First-principles data

Cu2Ge3O8 in C2/m
functional: PBEsol+U
remark: not the ground state
net magnetic moment: 2.00 μB per formula unit

FePtNi6 in Pmm2
functional: DFT (PBEsol)
remark: another spin order may be lower
net magnetic moment: 7.12 μB per formula unit

YZrF7 in P2_1
functional: r2SCAN meta-GGA
net magnetic moment: 0.00 μB per formula unit

Gd2RhAs3 in Pnma
functional: PBE+U
net magnetic moment: 0.00 μB per formula unit